DFT results

r²SCAN+rVV10 with HSE06 band edges gives P-4m2 InGaAs2(112) [zincblende (110)] on Pnma LaYO3(100) a valence band lineup (InGaAs2 measured from LaYO3) of 2.74 eV and a conduction band lineup (InGaAs2 measured from LaYO3) of -3.05 eV.
r²SCAN+rVV10 with HSE06 band edges predicts that Ibam SiSe2(010) on Pbca PdSe2(001) has a valence band lineup (SiSe2 measured from PdSe2) of -1.33 eV.
r²SCAN+rVV10 with HSE06 band edges predicts that the Sc2Si2O7(010)/MgF2(110) heterointerface has a valence band lineup (Sc2Si2O7 measured from MgF2) of 3.27 eV and a conduction band lineup (Sc2Si2O7 measured from MgF2) of 0.0256 eV.
r²SCAN+rVV10 with HSE06 band edges gives Pna21 ZnSiN2(010) on F-43m BN(110), fit 2 a valence band lineup (ZnSiN2 measured from BN) of 0.397 eV and a conduction band lineup (ZnSiN2 measured from BN) of -0.515 eV.
r²SCAN+rVV10 with HSE06 band edges gives the GaSb(100)/CaGa2As2(11-20) heterointerface a valence band lineup (GaSb measured from CaGa2As2) of -0.49 eV and a conduction band lineup (GaSb measured from CaGa2As2) of -0.28 eV.
r²SCAN+rVV10 with HSE06 band edges gives the tetragonal BaTiO3(110)/La2Si2O7(011) heterointerface a valence band lineup (BaTiO3 measured from La2Si2O7) of -0.15 eV and a conduction band lineup (BaTiO3 measured from La2Si2O7) of -3.82 eV.
r²SCAN+rVV10 with HSE06 band edges predicts that the Sr2Nb2O7(010)/Si3Ge(112) [diamond structure (110)] heterointerface has a valence band lineup (Sr2Nb2O7 measured from Si3Ge) of -3.50 eV and a conduction band lineup (Sr2Nb2O7 measured from Si3Ge) of -0.277 eV.
r²SCAN+rVV10 with HSE06 band edges gives the rhombohedral LaAlO3(11-20)/Te(10-10) heterointerface a valence band lineup (LaAlO3 measured from Te) of -2.70 eV and a conduction band lineup (LaAlO3 measured from Te) of 2.13 eV.
r²SCAN+rVV10 with HSE06 band edges predicts that the GaSb(110)/Cu2O(110) heterointerface has a valence band lineup (GaSb measured from Cu2O) of 1.02 eV and a conduction band lineup (GaSb measured from Cu2O) of -0.32 eV.
r²SCAN+rVV10 with HSE06 band edges predicts that the SrMg2Sb2(0001)/SrHfO3(010) heterointerface has a valence band lineup (SrMg2Sb2 measured from SrHfO3) of 3.95 eV and a conduction band lineup (SrMg2Sb2 measured from SrHfO3) of -0.502 eV.
r²SCAN+rVV10 with HSE06 band edges gives the ZnF2(100)/Na2HgO2(001) heterointerface a valence band lineup (ZnF2 measured from Na2HgO2) of -5.11 eV and a conduction band lineup (ZnF2 measured from Na2HgO2) of -1.74 eV.
r²SCAN+rVV10 with HSE06 band edges predicts that the CaO2(001)/RbN3(001) heterointerface has a valence band lineup (CaO2 measured from RbN3) of 0.695 eV and a conduction band lineup (CaO2 measured from RbN3) of 0.246 eV.
r²SCAN+rVV10 with HSE06 band edges gives the AlGaN2(100) [wurtzite (11-20)]/Ta2O5(100) heterointerface a valence band lineup (AlGaN2 measured from Ta2O5) of 1.06 eV and a conduction band lineup (AlGaN2 measured from Ta2O5) of 0.77 eV.
r²SCAN+rVV10 with HSE06 band edges gives the RbBr(100)/ZnAl2S4(100) heterointerface a valence band lineup (RbBr measured from ZnAl2S4) of -0.101 eV and a conduction band lineup (RbBr measured from ZnAl2S4) of 1.85 eV.
r²SCAN+rVV10 with HSE06 band edges gives the La2TiO5(001)/InS(100) heterointerface a valence band lineup (La2TiO5 measured from InS) of -0.64 eV and a conduction band lineup (La2TiO5 measured from InS) of 2.57 eV.
r²SCAN+rVV10 with HSE06 band edges predicts that F-43m AlAs(111)A on F-43m GaAs(111)B, fit 3 has a valence band lineup (AlAs measured from GaAs) of -0.648 eV and a conduction band lineup (AlAs measured from GaAs) of 0.0263 eV. In experiments on the interface of GaAs with AlAs, the valence band offset is 0.5 eV (in size, film, approximate value, MBE grown) and the conduction band offset is 0.29 eV (AlAs's edge is the higher, 300 K).
r²SCAN+rVV10 with HSE06 band edges predicts that the SrTiO3(110)/BiAlO3(11-20) heterointerface has a valence band lineup (SrTiO3 measured from BiAlO3) of -0.0648 eV.
r²SCAN+rVV10 with HSE06 band edges gives the KMgF3(100)/AlAs(100) heterointerface a valence band lineup (KMgF3 measured from AlAs) of -5.21 eV and a conduction band lineup (KMgF3 measured from AlAs) of 2.61 eV.
r²SCAN+rVV10 with HSE06 band edges predicts that P4/nmm PrSF(001) on Pa-3 SrN2O6(100) (remark: 4f levels left out) has a valence band lineup (PrSF measured from SrN2O6) of 2.49 eV and a conduction band lineup (PrSF measured from SrN2O6) of -1.21 eV.
r²SCAN+rVV10 with HSE06 band edges predicts that the RbGeI3(110)/MoSe2(0001) heterointerface has a valence band lineup (RbGeI3 measured from MoSe2) of 0.435 eV and a conduction band lineup (RbGeI3 measured from MoSe2) of -0.608 eV.
r²SCAN+rVV10 with HSE06 band edges gives the Cu3TaSe4(110)/ZnGa2O4(110) heterointerface a valence band lineup (Cu3TaSe4 measured from ZnGa2O4) of 3.14 eV and a conduction band lineup (Cu3TaSe4 measured from ZnGa2O4) of 1.11 eV.
r²SCAN+rVV10 with HSE06 band edges gives the GaSe(0001) [P63/mmc]/CuAlS2(101) heterointerface a valence band lineup (GaSe measured from CuAlS2) of 0.804 eV and a conduction band lineup (GaSe measured from CuAlS2) of -0.538 eV.
r²SCAN+rVV10 with HSE06 band edges gives Pnnm RuSb2(110) on F-43m AlSb(110) a valence band lineup (RuSb2 measured from AlSb) of -0.0827 eV and a conduction band lineup (RuSb2 measured from AlSb) of -1.12 eV.
r²SCAN+rVV10 with HSE06 band edges gives the MgGeP2(110)/ZnSiAs2(110) heterointerface, fit 2 (remark: this method missed its lab check) a valence band lineup (MgGeP2 measured from ZnSiAs2) of -0.63 eV and a conduction band lineup (MgGeP2 measured from ZnSiAs2) of -0.24 eV.